DFT results

When Sc4Sb3Se (No. 25) is calculated with SevenNet-l3i5 (machine-learned potential), the volume of the unit cell (8 atoms) is 197.6 Å³.
We ran PET-MAD-S 1.6 (machine-learned potential) on LiBaCa3B3N6 (No. 166) and found that its volume of the unit cell (hexagonal axes, Z = 3) is 568.1 Å³.
When HfZr12Al3 (P4/mmm) is calculated with r2SCAN, the cell volume (Z = 1) is 345.3 Å³.
We ran PBEsol on Al4NSb3 (No. 8) and found that its unit-cell volume (16 atoms) is 399.5 Å³.
When Ga4GeSb2Te (I-4) is calculated with r2SCAN, the cell volume (16 atoms) is 442.4 Å³ and the volume per atom is 27.65 Å³.
We ran HSE06+D3(BJ) on BiIn2ScTe6 (No. 8) and found that its cell volume V is 599.5 Å³ and its number of formula units Z is 2.
When Li3Y4Ir2I6 (Pm) is calculated with r²SCAN+rVV10, the unit-cell volume is 439.5 Å³, the number of atoms in the cell is 15 and the volume per atom is 29.30 Å³.
When CsKBi2Nb2WO12 (No. 5) is calculated with r2SCAN, the conventional cell volume (38 atoms) is 677.5 Å³ and the volume per atom is 17.83 Å³.
We ran PBEsol on SrPb2SnO (No. 123) and found that its unit cell volume is 124.8 Å³ and its number of formula units Z is 1.
When KScZr2O6 (No. 25) is calculated with PBEsol, the cell volume is 141.6 Å³, the number of atoms in the cell is 10 and the volume per atom is 14.16 Å³.
We ran r²SCAN+rVV10 on BiSb2Se5 (C2/m) and found that its cell volume V is 904.6 Å³ and its number of formula units Z is 4.
When InAlN2 (P3m1) is calculated with SevenNet-0 (machine-learned potential), the unit cell volume (4 atoms) is 53.21 Å³ and the volume per atom is 13.30 Å³.
We ran PBE+D3(BJ) on Ca2Sb2Te5 (No. 164) and found that its unit cell volume is 283.2 Å³, its number of formula units Z is 1 and its volume per atom is 31.46 Å³.
We ran r²SCAN+rVV10 on BaGa2I6 (R3) and found that its cell volume (hexagonal axes) is 1172 Å³ and its number of formula units Z is 3.
When HfZrTaTe6 (Cm) is calculated with r²SCAN+D3(BJ), the volume of the unit cell is 528.1 Å³ and the number of formula units Z is 2.
We ran PET-OMat-S+D3(BJ) (machine-learned potential) on ordered In0.5Ga0.5S0.25Se0.75 (No. 156) and found that its unit cell volume (8 atoms) is 208.6 Å³.
When WTiN2 (P-3m1) is calculated with PET-OMat-S (machine-learned potential), the unit cell volume (4 atoms) is 39.94 Å³ and the volume per atom is 9.986 Å³.
We ran PBEsol on Ir2Cu3Al3 (P3m1) and found that its volume of the unit cell (Z = 1) is 113.0 Å³ and its volume per atom is 14.13 Å³.
We ran PBEsol on Zr3Al3C5 (No. 194) and found that its unit cell volume is 264.2 Å³ and its number of formula units Z is 2.
When NaSr4SiS4 (No. 50) is calculated with r2SCAN, the volume of the unit cell (80 atoms) is 2148 Å³.
When MnIr (No. 65) is calculated with PBEsol (remark: not the ground state), the volume of the unit cell is 99.56 Å³ and the number of formula units Z is 4.
We ran optB86b-vdW on rock-salt ZrC (Fm-3m) and found that its unit cell volume is 103.5 Å³ and its number of formula units Z is 4.
When cubic rubidium borohydride (No. 216) is calculated with vdW-DF3-opt2, the unit cell volume is 321.1 Å³ and the number of atoms in the cell is 24.
We ran PBE on AlGaN2 (P3m1) and found that its volume of the unit cell is 44.82 Å³ and its number of formula units Z is 1.
We ran LAK on ordered Ge0.25Si0.75 (No. 115) and found that its unit cell volume (4 atoms) is 84.88 Å³.
When cubic perovskite potassium niobate is calculated with optB88-vdW, the unit cell volume is 64.70 Å³ and the number of atoms in the cell is 5.
When TaPd6Cu2 (No. 162) is calculated with r2SCAN, the conventional cell volume is 130.7 Å³, the number of formula units Z is 1 and the volume per atom is 14.52 Å³.
We ran PET-OMat-S (machine-learned potential) on TiO2 (P6222) and found that its unit-cell volume (9 atoms) is 182.2 Å³ and its volume per atom is 20.24 Å³.
When hexagonal Bi2Ge2Te5 (No. 164) is calculated with vdW-DF3-opt2, the conventional cell volume (Z = 1) is 280.9 Å³.
We ran PET-MAD-S 1.6+D3(BJ) (machine-learned potential) on antifluorite sodium selenide and found that its cell volume V is 301.6 Å³ and its number of atoms in the cell is 12.
When Mg3Sc2Co2 (No. 12) is calculated with PET-OMat-S (machine-learned potential), the unit-cell volume (14 atoms) is 261.4 Å³.
We ran PBE on Bi3Fe3S8 (No. 166) and found that its unit cell volume (hexagonal axes) is 970.7 Å³ and its number of atoms in the cell is 42.